crystal & symmetry & theory & calculated band gap [eV] \\
\hline
MgCoRh2N & P4/mmm & HSE06 hybrid DFT & 0.00 \\